{"compound": "monoclinic ZrSnPt2Se8", "space_group": "No. 12", "method": "HSE06 hybrid DFT", "remark": "doubtful: it includes the strain energy of another functional's geometry", "E − E(P2/m ordering) [meV/atom]": -18.62}